Calculated properties

[phonons alone in PBEsol, at 300 K] V2GeC in P63/mmc: electron λ_mfp(300 K) = 4.9 nm
[PET-OMAD-S (machine-learned potential)] Si2GeSn in Pmm2, neutral Si vacancy (next to 2 Si and 2 Sn), under +2% of biaxial strain in the (001) plane ({001} on the underlying tetragonal axes), 32-atom cell, from the pure elements: formation energy = 1.84 eV
[DFT (PBE)] heazlewoodite (Ni3S2) (remark: doubtful: it includes the strain energy of another functional's geometry): ΔH_f = -0.36 eV per atom [expt.: formation enthalpy = -203 kJ/mol (trigonal, 298 K)]
[DFT (PBEsol)] Zr2TiC3 in P-3m1: ΔH_f = -0.88 eV per atom